Simulation summary

[r2SCAN meta-GGA] Cu2SiS3 (Cmc21), uniaxial [100] strain of -1% (remark: without LO-TO splitting): highest zone-center phonon = 557 cm-1